DFT results

r²SCAN run on yttrium orthoscandate (space group Imma) finished: minimum optical phonon frequency ω_min at the Γ point (imaginary modes negative) = -100.5 1/cm
r²SCAN run on Ca2Bi2O7 (space group Imma) finished: net spin moment = 0.00 μB per atom
r²SCAN+rVV10 with HSE06 band edges run on SnZn2Se4 (space group I-4), Sm_Zn center, Wyck. 2a, frac. coords. 0 0 0 finished: number of unpaired spins in the +1 charge state (4f electrons not counted) = 0.00, number of unpaired spins in the 0 charge state (4f electrons not counted) = 1, number of unpaired spins in the -1 charge state (4f electrons not counted) = 0.00
r²SCAN run on Ba2ZrTiN4 (space group P4mm), +1.2% biaxial strain in the (001) plane finished: strain-induced change in total energy = 3.285 meV/atom, direction-averaged in-plane stress σ_ip (positive for tension) = 2.558 GPa
HSE06 run on La2RhNiB2N2 (space group P-4m2) finished: C33 = 299.7 GPa, C44 = 74.44 GPa, VRH Poisson's ratio = 0.291, longitudinal wave velocity of the polycrystalline aggregate = 6.047 km s⁻¹, isotropic aggregate V_S = 3.280 km s⁻¹, elastic-constant Debye temperature T_D = 459.6 K
r²SCAN with HSE06 band edges run on Ga4CdP4S (space group R3m), V_S center (remark: further charges may be stable) finished: zero-phonon line for hole capture in charge state -1 = 1.46 eV, lattice relaxation energy for hole capture by the -1 charge state = 0.16 eV, average vibrational quantum for hole capture by a center of charge -1 = 30 meV, lower bound on the Huang–Rhys factor S for hole capture in charge state -1 = 5.3, classical barrier ΔE_b for non-radiative hole capture in the -1 charge state = 2.68 eV, E_em (radiative h⁺ capture, initial charge -1) = 1.30 eV
r²SCAN run on Ni3La2 (space group Cmcm) finished: ⟨q_Bader⟩(La) = 1.28 e, ⟨q_Bader⟩(Ni) = -0.85 e
r²SCAN run on Sc2Ni2Si (space group Immm) finished: lattice parameter along the a axis = 3.909 angstrom, lattice constant b = 4.971 angstrom, c-axis lattice parameter = 7.856 angstrom, crystallographic density D_x = 5.120 g/cm³, ⟨d_NN⟩ = 2.483 angstrom
r²SCAN run on CaCu2SiS3Se (space group Cm) finished: minimum optical phonon frequency ω_min at the Γ point (imaginary modes negative) = 56.42 1/cm, average ε_∞ = 6.357, static refractive index n(0) averaged over directions = 2.521
r²SCAN run on In2Pd4Mg3 (space group P-3m1) finished: bulk modulus = 105 GPa
r²SCAN run on Fe2Ru2CuGa7 (space group C2) finished: crystallographic density D_x = 8.75 g/cm³, decomposition energy (negative if stable) = 186 meV/atom, cohesive energy = 3.93 eV atom⁻¹, DOS(E_F) = 0.37 per eV per atom
r²SCAN+U run on Zn9Mn3P8O32 (space group P-1) finished: electron band mass = 0.47 m_0
PBEsol run on Bi2Ta6P (space group P-62m) finished: average volume per atom = 18.4 A^3/atom
r²SCAN run on RuCsTeO6 (space group Imma) finished: n(Te 5p) per atom summed over filled states = 1.2, occupied Te 5p band centre relative to the VBM = -6.41 eV, n(O 2p) per atom summed over filled states = 4.9, occupied O 2p band centre relative to the VBM = -3.26 eV
PBEsol run on Ti4Ta4SiGe3 (space group Amm2), +2.4% biaxial strain in the (100) plane finished: average volume per atom = 17.2 A^3/atom
HSE06 run on Zn2Cd3MgS6 (space group Cm) finished: average volume per atom = 23.1 A^3/atom
r²SCAN run on Nb2Cr4Si5 (space group Ibam) finished: free-carrier plasma frequency = 1.54 eV, Fermi-surface rms average of v_F = 1.53 ×10⁵ m/s, ρ·λ = 34.1 ×10⁻¹⁶ Ω m², lowest Drude plasma frequency = 1.11 eV, largest principal plasma frequency = 1.91 eV, ρ × λ (best axis) = 22.4 ×10⁻¹⁶ Ω m²
r²SCAN+U run on Mn2MgCuBa2F14 (space group P-1) finished: convex hull distance ΔE_hull = 26 meV/atom, crystallographic density D_x = 4.66 g/cm³
r²SCAN run on HfNiPtCu (space group I-4m2), (112) surface, ending in HfNiPtCu over HfNiPtCu finished: surface energy = 1.99 J m⁻²
HSE06 run on C14H9N3O3 (space group P21) finished: computed min. direct gap = 3.13 eV, computed band gap including spin-orbit coupling = 3.03 eV
r²SCAN+rVV10 shifted to the HSE06 gap run on rubidium calcium tribromide (space group Pnma) finished: photon energy at which the direct absorption coefficient reaches 1 μm⁻¹ = 5.99 eV, computed onset energy in excess of the band gap E_g = 0.03 eV, photon energy at which the direct absorption coefficient reaches 10 μm⁻¹ = 6.39 eV, α at 589 nm (direct transitions only) = 0.00 per μm, ideal solar cell efficiency for a 0.5 μm thick absorber with direct absorption only = 0.0 %
r²SCAN run on WTaSi4 (space group C2/m) finished: unscreened Drude plasma energy = 4.40 eV, lowest unscreened intraband plasma energy over electric-field directions = 3.30 eV, lowest-energy plasmon = 21.38 eV, solar absorptance α_s (opaque) = 52 %, T_vis of a 10 nm film = 20 %, width of the hyperbolic frequency range = 0.00 eV
r²SCAN run on Ta2HfN (space group P4/nmm) finished: bulk modulus = 225 GPa
r²SCAN run on Rh5TiZr6 (space group Immm) finished: Ti magnetic moment = 1.38 μB